* molybdenum hemicarbide (Mo2C) (space group Pnnm): r²SCAN unit cell volume 74.34 Å³, number of formula units Z 2
* Cu2Si (space group Fm-3m): r²SCAN cell volume V 164.6 Å³, number of formula units Z 4
* Fe4Li2O7 (space group P1): r²SCAN+U volume of the unit cell (Z = 1) 125.7 Å³
* Pt4KSbTe3 (space group C2/m): r²SCAN unit cell volume 1041 Å³, number of formula units Z 4
* NpTlNa2S4 (space group P2/m): r²SCAN conventional cell volume 195.0 Å³, number of atoms in the cell 8
* Ga5Ge2Bi (space group R-3m): r²SCAN unit cell volume (hexagonal axes) 6103 Å³, number of atoms in the cell 240, volume per atom 25.43 Å³
* ordered Si0.5Ge0.5 (space group P63/mmc): SevenNet-l3i5 (machine-learned potential) unit cell volume 71.84 Å³, number of atoms in the cell 4
* GaInSe3 (space group P63/mmc): GGA-PBEsol volume of the unit cell (10 atoms) 246.1 Å³
* Bi3SbSe8 (space group P1): rev-vdW-DF2 volume of the unit cell (12 atoms) 350.1 Å³
* Al7Ti (space group P4/nmm): r²SCAN cell volume V 252.5 Å³, number of atoms in the cell 16, volume per atom 15.78 Å³
* Mg3GeO4 (space group Cmmm): MACE-MPA-0 (machine-learned potential) cell volume 173.1 Å³, number of atoms in the cell 16
* TiGa2Al (space group I4/mmm): LDA unit cell volume (8 atoms) 117.8 Å³, volume per atom 14.73 Å³